DFT results

MS1 predicts that monoclinic Ca4TeSF4 (space group C2/m, #12) (remark: doubtful) has a hole mass (harmonic mean over directions) of 0.661 m_e.